Crystal, Space group, Theory, Result
Pd3C2, "P-1, triclinic", r2SCAN meta-GGA, conventional cell volume (Z = 8) 524.4 Å³
Nb3AgHg, "Fmm2, orthorhombic", HSE06 hybrid DFT, unit cell volume (Z = 4) 365.1 Å³
AtBr2F, "Cmc21, orthorhombic", rVV10, conventional cell volume (16 atoms) 462.6 Å³
HgZnTe2, "P3m1, trigonal", r2SCAN meta-GGA, unit cell volume (8 atoms) 255.9 Å³
MgZnO2, "P3m1, trigonal", r2SCAN meta-GGA, unit-cell volume 47.22 Å³; number of atoms in the cell 4
platinum triiodide, "P321, trigonal", DFT (PBEsol), volume of the conventional unit cell (Z = 3) 393.3 Å³
B2 zirconium cobalt, -, vdW-DF3-opt2, volume of the conventional unit cell (2 atoms) 31.48 Å³
Zn2Sn2P2BiSb, "P1, triclinic", PET-MAD-S 1.6 (machine-learned potential), volume of the conventional unit cell 218.3 Å³; number of atoms in the cell 8
Zn3N2, P-3m1, DFT (PBEsol), unit cell volume (Z = 1) 53.83 Å³
WMoSSe3, P2/m, rVV10, cell volume (12 atoms) 248.1 Å³
CaCu5In2, "Immm, orthorhombic", r2SCAN meta-GGA, conventional cell volume (Z = 2) 280.8 Å³; volume per atom 17.55 Å³
Hf4AlPC2, "P-6m2, hexagonal", HSE06 hybrid DFT, unit cell volume 127.2 Å³; number of atoms in the cell 8; volume per atom 15.90 Å³
GeSi2, "Imm2, orthorhombic", DFT (PBE), conventional cell volume 258.5 Å³; number of formula units Z 4; volume per atom 21.54 Å³
CsNpO4, "P21/c, monoclinic", r2SCAN meta-GGA, unit cell volume (Z = 4) 449.0 Å³
Ca7TlIn2N2, "Cmmm, orthorhombic", r2SCAN+rVV10, volume of the unit cell (24 atoms) 581.3 Å³
θ-tantalum nitride, -, AM05, conventional cell volume 21.23 Å³; number of atoms in the cell 2
GeSiN2O, "Cc, monoclinic", PET-OMAD-S (machine-learned potential), volume of the unit cell 257.6 Å³; number of atoms in the cell 20; volume per atom 12.88 Å³
CeCo3P2, "Pmm2, orthorhombic", r2SCAN meta-GGA, cell volume (18 atoms) 248.6 Å³; volume per atom 13.81 Å³
HgAl2Se2, "R-3m, rhombohedral", r2SCAN+rVV10, "unit cell volume (hexagonal axes, 15 atoms) 389.7 Å³; volume per atom 25.98 Å³"
CaLuC4, C2/m, r2SCAN meta-GGA, volume of the conventional unit cell (Z = 2) 167.8 Å³
RbAgCu2H4, F-43m, r2SCAN-L, unit-cell volume 418.4 Å³; number of formula units Z 4; volume per atom 13.08 Å³
LaY3LuP5, "Cm, monoclinic", r2SCAN meta-GGA, conventional cell volume (Z = 2) 471.6 Å³; volume per atom 23.58 Å³
SrMg2F6, P-31m, r2SCAN meta-GGA, unit cell volume (9 atoms) 122.6 Å³; volume per atom 13.62 Å³
K3SrTeBr3, P4/mmm, r2SCAN+rVV10, cell volume 285.2 Å³; number of formula units Z 1